DFT results

Q: What does PBEsol+DMFT give for intermetallic MgRh2Al [P4/mmm]?
A: The electronic heat capacity coefficient γ is 3.032 mJ/(mol K²).

Task: estimate the r2SCAN meta-GGA result for Gd3NbO7 (gadolinium niobium oxide) [Pnma].
Answer: vibrational entropy (50 K) 22 J/(mol K), vibrational entropy (100 K) 72 J/(mol K), vibrational entropy (200 K) 169 J/(mol K), vibrational entropy (298 K) 251 J/(mol K), vibrational entropy (600 K) 420 J/(mol K) and vibrational entropy (1000 K) 556 J/(mol K)

Q: What does r2SCAN meta-GGA give for Ba2YBiO6 (barium yttrium bismuth oxide) [C2/m]?
A: The vibrational entropy (50 K) is 28 J/(mol K), the vibrational entropy (100 K) is 87 J/(mol K), the vibrational entropy (200 K) is 192 J/(mol K), the vibrational entropy (298 K) is 271 J/(mol K), the vibrational entropy (600 K) is 429 J/(mol K) and the vibrational entropy (1000 K) is 553 J/(mol K).

Task: estimate the r2SCAN meta-GGA result for Sc6SbAs3S2 [C2/m].
Answer: energy above hull 38 meV/atom, cohesive energy 5.11 eV/atom, states at Fermi level 0.31 per eV per atom, unenhanced Sommerfeld coefficient 8.9 mJ/(mol K²), density 4.61 g/cm³ and formation energy with spin-orbit coupling -1.675 eV/atom

Task: estimate the r2SCAN meta-GGA result for intermetallic LaRhPd4 [Cmmm].
Answer: energy above hull 51 meV/atom, cohesive energy 4.82 eV/atom, states at Fermi level 0.79 per eV per atom, unenhanced Sommerfeld coefficient 11.10 mJ/(mol K²) and density 10.17 g/cm³

Q: What does PBEsol+DMFT give for Hf4NbC4 (hafnium niobium carbide) [I4/m] (under biaxial strain of -2% in the (001) plane)?
A: The electronic heat capacity coefficient γ is 12.330 mJ/(mol K²).

Task: estimate the PBEsol+DMFT result for intermetallic NbAl2Co [Fmmm].
Answer: electronic heat capacity coefficient γ 17.804 mJ/(mol K²)

Q: What does PBEsol+DMFT give for intermetallic LiVPtZn [F-43m]?
A: The electronic heat capacity coefficient γ is 0.364 mJ/(mol K²).

Task: estimate the r2SCAN meta-GGA result for TiMoGa6 [P4/mmm].
Answer: energy above hull 35 meV/atom, cohesive energy 3.67 eV/atom, states at Fermi level 0.38 per eV per atom, unenhanced Sommerfeld coefficient 7.28 mJ/(mol K²) and density 7.73 g/cm³

Task: estimate the PBEsol+DMFT result for intermetallic PtPd3Cu3 [R-3].
Answer: electronic heat capacity coefficient γ 11.802 mJ/(mol K²)

Q: What does r2SCAN meta-GGA give for ordered Sr0.5Ca1.5Cu [C2/m]?
A: The energy above hull is 16 meV/atom, the cohesive energy is 2.70 eV/atom, the states at Fermi level is 0.74 per eV per atom, the unenhanced Sommerfeld coefficient is 5.25 mJ/(mol K²) and the density is 2.87 g/cm³.

Task: estimate the r2SCAN meta-GGA result for intermetallic Fe3Ga4 [C2/m].
Answer: vibrational entropy (50 K) 19.6 J/(mol K), vibrational entropy (100 K) 70.7 J/(mol K), vibrational entropy (200 K) 161.0 J/(mol K), vibrational entropy (298 K) 224.0 J/(mol K), vibrational entropy (600 K) 341.6 J/(mol K) and vibrational entropy (1000 K) 430.5 J/(mol K)

Q: What does PBEsol+DMFT give for PdAlTe4 (palladium aluminum telluride) [C2/m]?
A: The electronic heat capacity coefficient γ is 6.006 mJ/(mol K²).

Task: estimate the r2SCAN, harmonic, at constant volume result for CrN2 (chromium nitride) [P63/mmc].
Answer: harmonic heat capacity at 298 K by r2SCAN 39.9 J/(mol K)

Task: estimate the PBEsol+DMFT result for the (0001) surface of TaCo2Ni [R-3m] (12.3 Å film).
Answer: electronic heat capacity coefficient γ 24.880 mJ/(mol K²)

Task: estimate the DFT-LDA result for spinel TiS2.
Answer: mean linear thermal expansion coefficient at 300 K 13.45 10⁻⁶/K, mean Grüneisen parameter at 300 K 1.156, heat capacity at constant pressure at 300 K 67.20 J/(mol K) and entropy at 298.15 K 74.67 J/(mol K)
When TiS2 (C6 (CdI2 type), P-3m1) is measured, the linear thermal expansion coefficient is 9.6 10⁻⁶/K (along a, 298 K, near-stoichiometric, slightly Ti-rich). When TiS2 (P-3m1) is measured, the heat capacity is 67.9 J/(mol K) (298.15 K). When TiS2 (α, P-3m1) is measured, the standard entropy is 18.73 cal/(mol K) (298 K).

Task: estimate the r2SCAN+rVV10 result for intermetallic Gd3Au3Bi4 [I-43d].
Answer: vibrational entropy (50 K) 99 J/(mol K), vibrational entropy (100 K) 229 J/(mol K), vibrational entropy (200 K) 389 J/(mol K), vibrational entropy (298 K) 486 J/(mol K), vibrational entropy (600 K) 659 J/(mol K) and vibrational entropy (1000 K) 786 J/(mol K)

Task: estimate the r2SCAN meta-GGA result for CoCrSe3 (cobalt chromium selenide) [Cmc21].
Answer: energy above hull 102 meV/atom, cohesive energy 3.66 eV/atom, states at Fermi level 0.38 per eV per atom, unenhanced Sommerfeld coefficient 4.45 mJ/(mol K²) and density 6.27 g/cm³

Q: What does r2SCAN+rVV10 give for Cs2Ba2US6 (cesium barium uranium sulfide) [C2/m]?
A: The isochoric heat capacity (50 K) is 110 J/(mol K), the isochoric heat capacity (100 K) is 188 J/(mol K), the isochoric heat capacity (200 K) is 244 J/(mol K), the isochoric heat capacity (298 K) is 260 J/(mol K), the isochoric heat capacity (600 K) is 271 J/(mol K) and the isochoric heat capacity (1000 K) is 273 J/(mol K).

Task: estimate the r2SCAN meta-GGA result for defect stannite ZnGa2Se4 [I-42m].
Answer: isochoric heat capacity (50 K) 56.7 J/(mol K), isochoric heat capacity (100 K) 113.4 J/(mol K), isochoric heat capacity (200 K) 154.0 J/(mol K), isochoric heat capacity (298 K) 164.5 J/(mol K), isochoric heat capacity (600 K) 172.2 J/(mol K) and isochoric heat capacity (1000 K) 173.6 J/(mol K)
When ZnGa2Se4 (phase not stated) is measured, the heat capacity is 166.6 J/(mol K) (300 K, smoothed values).

Q: What does PBEsol+DMFT give for NbB4 (niobium boride) [C2/m]?
A: The electronic heat capacity coefficient γ is 3.750 mJ/(mol K²).

Q: What does r2SCAN meta-GGA give for AcRuOsSi2 (actinium ruthenium osmium silicide) [I-4m2]?
A: The energy above hull is 0.0 meV/atom, the cohesive energy is 6.25 eV/atom, the states at Fermi level is 0.32 per eV per atom, the unenhanced Sommerfeld coefficient is 3.80 mJ/(mol K²), the density is 10.03 g/cm³ and the formation energy with spin-orbit coupling is -0.793 eV/atom.

Q: What does r2SCAN meta-GGA give for La2ScPt4Ge3 (lanthanum scandium platinum germanide) [P-4m2]?
A: The energy above hull is 76 meV/atom, the cohesive energy is 5.71 eV/atom, the states at Fermi level is 0.78 per eV per atom, the unenhanced Sommerfeld coefficient is 18.4 mJ/(mol K²), the density is 10.91 g/cm³ and the formation energy with spin-orbit coupling is -1.075 eV/atom.

Q: What does r2SCAN+rVV10 give for a-As–Te–Se (5 at.% As, 50 at.% Te and 45 at.% Se) (remark: a learned potential made the glass)?
A: The vibrational entropy at 300 K is 5.82 k_B per atom and the zero-point energy is 19.8 meV/atom.

Task: estimate the PBEsol+DMFT result for the LaRhPF(100) surface [P4/nmm] (d_slab = 7.8 Å).
Answer: electronic heat capacity coefficient γ 4.964 mJ/(mol K²)

Q: What does r2SCAN meta-GGA give for Sc8PtGa2 [C2/m]?
A: The energy above hull is 73 meV/atom, the cohesive energy is 4.47 eV/atom, the states at Fermi level is 0.84 per eV per atom, the unenhanced Sommerfeld coefficient is 21.8 mJ/(mol K²), the density is 4.86 g/cm³ and the formation energy with spin-orbit coupling is -0.509 eV/atom.

Q: What does r2SCAN meta-GGA give for MgTiAg2 [Fm-3m]?
A: The energy above hull is 117 meV/atom, the cohesive energy is 3.05 eV/atom, the states at Fermi level is 0.55 per eV per atom, the unenhanced Sommerfeld coefficient is 5.16 mJ/(mol K²) and the density is 6.82 g/cm³.

Q: What does r2SCAN meta-GGA give for Sc3Ru2RhAl3 [P-62m]?
A: The energy above hull is 90 meV/atom, the cohesive energy is 5.26 eV/atom, the states at Fermi level is 0.72 per eV per atom, the unenhanced Sommerfeld coefficient is 15.21 mJ/(mol K²) and the density is 5.70 g/cm³.

Q: What does r2SCAN meta-GGA give for MgNi2B2 (magnesium nickel boride) [I4/mmm]?
A: The energy above hull is 87 meV/atom, the cohesive energy is 4.94 eV/atom, the states at Fermi level is 0.59 per eV per atom, the unenhanced Sommerfeld coefficient is 6.90 mJ/(mol K²) and the density is 5.54 g/cm³.

Task: estimate the r2SCAN meta-GGA result for CrRh6Zn5 [Cmmm].
Answer: energy above hull 2 meV/atom, cohesive energy 4.03 eV/atom, states at Fermi level 0.46 per eV per atom, unenhanced Sommerfeld coefficient 13.1 mJ/(mol K²) and density 10.35 g/cm³

Q: What does PBEsol+DMFT give for Ir12FeCo2 [I4/m]?
A: The electronic heat capacity coefficient γ is 76.35 mJ/(mol K²).

Q: What does PBEsol+DMFT give for intermetallic Na2Rh [Fm-3m]?
A: The electronic heat capacity coefficient γ is 94.47 mJ/(mol K²).